DFT results

[LDA] FeCoB₂ in Amm2, +2% (100) biaxial strain: net moment = 0.25 μB per atom